Simulation summary

Sc6Pd2In (Immm) was studied in DFT (r2SCAN), where its product of resistivity and electron mean free path along the least favourable axis equals 47.0 ×10⁻¹⁶ Ω m².
NbRh$_{4}$Ga$_{3}$ (Pmma, orthorhombic) was studied in DFT (r2SCAN), where its product of resistivity and electron mean free path along the least favourable axis equals 39.7 ×10⁻¹⁶ Ω m².
LaScRhSi2 (I-4m2) was studied in DFT (r2SCAN), where its product of resistivity and electron mean free path along the least favourable axis equals 23.0 ×10⁻¹⁶ Ω m².
Yb$_{3}$Pt$_{2}$Ga$_{9}$ (Immm, orthorhombic) was studied in DFT (r2SCAN), where its product of resistivity and electron mean free path along the least favourable axis equals 28.1 ×10⁻¹⁶ Ω m².
Pd2AgCd3 (P4/mmm) was studied in DFT (r2SCAN), where its product of resistivity and electron mean free path along the least favourable axis equals 11.5 ×10⁻¹⁶ Ω m².
Within DFT (r2SCAN), NbRh$_{4}$In$_{3}$ (I4/mmm, tetragonal) is found to have a product of resistivity and electron mean free path along the least favourable axis of 43.7 ×10⁻¹⁶ Ω m².
TiNi$_{5}$P (P4/mmm, tetragonal) was studied in DFT (r2SCAN), where its product of resistivity and electron mean free path along the least favourable axis equals 35.4 ×10⁻¹⁶ Ω m².
Within DFT (r2SCAN), YPd2Ga5 (Immm) is found to have a product of resistivity and electron mean free path along the least favourable axis of 16.2 ×10⁻¹⁶ Ω m².
Within r²SCAN+rVV10, ThSb$_{2}$ (P4/nmm, tetragonal) is found to have a product of resistivity and electron mean free path along the least favourable axis of 44.6 ×10⁻¹⁶ Ω m².
MgAu2Zn (P63/mmc) was studied in DFT (r2SCAN), where its product of resistivity and electron mean free path along the least favourable axis equals 12.7 ×10⁻¹⁶ Ω m².
Within DFT (r2SCAN), FeNiPd (C2/m) is found to have a product of resistivity and electron mean free path along the least favourable axis of 13.1 ×10⁻¹⁶ Ω m² and a spin polarization of the current of 63 %.
Sc$_{4}$Ru$_{3}$Au (P4/mmm, tetragonal) was studied in DFT (r2SCAN), where its product of resistivity and electron mean free path along the least favourable axis equals 16.6 ×10⁻¹⁶ Ω m².
Ni$_{7}$Ge$_{3}$ (C2/m, monoclinic) was studied in DFT (r2SCAN), where its product of resistivity and electron mean free path along the least favourable axis equals 19.0 ×10⁻¹⁶ Ω m².
Within DFT (r2SCAN), Ba$_{2}$Pt$_{4}$In$_{3}$ (Cmce, orthorhombic) is found to have a product of resistivity and electron mean free path along the least favourable axis of 27.6 ×10⁻¹⁶ Ω m².
Within DFT (r2SCAN), MgGa$_{6}$Sn (P4/mmm, tetragonal) is found to have a product of resistivity and electron mean free path along the least favourable axis of 8.23 ×10⁻¹⁶ Ω m².
Ca$_{2}$AgIn (Pmma, orthorhombic) was studied in DFT (r2SCAN), where its product of resistivity and electron mean free path along the least favourable axis equals 15.2 ×10⁻¹⁶ Ω m².
Ni$_{5}$Cu$_{6}$Zn (Cmmm, orthorhombic) was studied in DFT (r2SCAN), where its product of resistivity and electron mean free path along the least favourable axis equals 12.2 ×10⁻¹⁶ Ω m².
CuAuSn (I4/mmm, tetragonal) was studied in DFT (r2SCAN), where its product of resistivity and electron mean free path along the least favourable axis equals 17.4 ×10⁻¹⁶ Ω m².
Within DFT (r2SCAN), W2Ir9Pd (P4/mmm) is found to have a product of resistivity and electron mean free path along the least favourable axis of 21.1 ×10⁻¹⁶ Ω m².
Within DFT (r2SCAN), Sc$_{5}$Mg$_{2}$Co$_{2}$Pd (P4/mbm, tetragonal) is found to have a product of resistivity and electron mean free path along the least favourable axis of 29.6 ×10⁻¹⁶ Ω m².
Na2Tl7 (P-31m) was studied in DFT (r2SCAN), where its product of resistivity and electron mean free path along the least favourable axis equals 20.1 ×10⁻¹⁶ Ω m².
Fe$_{4}$Ni$_{5}$Pt$_{3}$ (P$\bar{1}$, triclinic) was studied in DFT (r2SCAN), where its product of resistivity and electron mean free path along the least favourable axis equals 14.0 ×10⁻¹⁶ Ω m² and its spin polarization of the current equals 72 %.
Zr$_{3}$Pd$_{4}$Zn$_{2}$ (C2/m, monoclinic) was studied in DFT (r2SCAN), where its product of resistivity and electron mean free path along the least favourable axis equals 20.5 ×10⁻¹⁶ Ω m².
Ti$_{3}$PN (Cmcm, orthorhombic) was studied in DFT (r2SCAN), where its product of resistivity and electron mean free path along the least favourable axis equals 32.3 ×10⁻¹⁶ Ω m².